Calculated properties

Q: What does LDA give for MgO in P42/mnm?
A: The volume of the conventional unit cell is 96.20 Å³, the number of formula units Z is 4 and the volume per atom is 12.03 Å³.